Cs₂ZnSi (space group Cmcm, No. 63), -3% (001) biaxial strain, out-of-plane dimension fixed
functional: DFT-HSE06
calculated band gap: 0.99 eV